r2SCAN+rVV10 run on Ag2Cl8IrPb (P2/m) finished: exfoliation energy normalised by in-plane area = 15.6 meV Å⁻², energy of exfoliation = 69 meV atom⁻¹, N(EF) of the monolayer = 0.58 per eV per atom, monolayer WF = 6.71 eV, monolayer total magnetic moment = 0.91 μB per formula unit
r2SCAN+rVV10 run on Pd(AsF6)Br (P1) finished: exfoliation energy normalised by in-plane area = 16.1 meV Å⁻², energy of exfoliation = 59 meV atom⁻¹, electrostatic potential step across the monolayer = 0.07 eV, geometric thickness of one layer (without vdW radii) = 2.65 Å
r2SCAN+rVV10 run on S4TaW (Cmm2) finished: exfoliation energy normalised by in-plane area = 22.6 meV Å⁻², energy of exfoliation = 69 meV atom⁻¹, exfoliation energy for a more favorable stacking order = 24.4 meV Å⁻², N(EF) of the monolayer = 0.34 per eV per atom, monolayer WF = 6.02 eV
r2SCAN+rVV10 run on Sn2O3 (R-3) finished: exfoliation energy normalised by in-plane area = 15.3 meV Å⁻²
r2SCAN+rVV10 run on Al2Br2Se8Ti3 (R-3m) finished: exfoliation energy normalised by in-plane area = 11.0 meV Å⁻², E_exf (no vdW term) = 2.4 meV Å⁻²
r2SCAN+U+rVV10 run on Co2NiO6 (C2/m) finished: exfoliation energy normalised by in-plane area = 22.5 meV Å⁻², energy of exfoliation = 51 meV atom⁻¹, monolayer ionization potential = 8.81 eV, depth of the monolayer conduction band minimum below the vacuum level = 7.14 eV
r2SCAN+rVV10 run on Ag2O3Te (C2/m) finished: exfoliation energy normalised by in-plane area = 15.1 meV Å⁻², energy of exfoliation = 35 meV atom⁻¹, exfoliation energy for a more favorable stacking order = 29.0 meV Å⁻²
r2SCAN+rVV10 run on Cs4O4Pa (C2/m) finished: exfoliation energy normalised by in-plane area = 17.4 meV Å⁻², energy of exfoliation = 49 meV atom⁻¹, N(EF) of the monolayer = 0.18 per eV per atom, monolayer WF = 2.30 eV, monolayer total magnetic moment = 0.90 μB per formula unit
r2SCAN+rVV10 run on CaRuSr (C2/m) finished: exfoliation energy normalised by in-plane area = 53.8 meV Å⁻², energy of exfoliation = 234 meV atom⁻¹, N(EF) of the monolayer = 0.88 per eV per atom, monolayer WF = 2.92 eV, monolayer total magnetic moment = 0.17 μB per formula unit
r2SCAN+rVV10 run on S6ScTa2 (C2/m) finished: exfoliation energy normalised by in-plane area = 20.8 meV Å⁻², E_exf (no vdW term) = 4.45 meV Å⁻²
r2SCAN+U+rVV10 run on F12NiP2 (P-1) finished: exfoliation energy normalised by in-plane area = 14.9 meV Å⁻², energy of exfoliation = 21 meV atom⁻¹, monolayer ionization potential = 10.72 eV, depth of the monolayer conduction band minimum below the vacuum level = 5.59 eV
r2SCAN+rVV10 run on Cl3GaSe8Ti4 (P3m1) finished: exfoliation energy normalised by in-plane area = 16.8 meV Å⁻², E_exf (no vdW term) = 5.3 meV Å⁻²
r2SCAN+rVV10 run on CrS3Si (R-3) finished: exfoliation energy normalised by in-plane area = 19.4 meV Å⁻², E_exf (no vdW term) = 3.97 meV Å⁻²
r2SCAN+D3 run on SbScTe3 (R3m) finished: exfoliation energy normalised by in-plane area = 26.1 meV Å⁻²
r2SCAN+rVV10 run on LaCuPI (R-3m) finished: exfoliation energy normalised by in-plane area = 15.0 meV Å⁻², energy of exfoliation = 28 meV atom⁻¹, exfoliation energy for a more favorable stacking order = 15.3 meV Å⁻²
r2SCAN+rVV10 run on Ca4Rh (Cmce) finished: exfoliation energy normalised by in-plane area = 56.8 meV Å⁻², energy of exfoliation = 293 meV atom⁻¹, exfoliation energy for a more favorable stacking order = 57.2 meV Å⁻², N(EF) of the monolayer = 0.61 per eV per atom, monolayer WF = 2.81 eV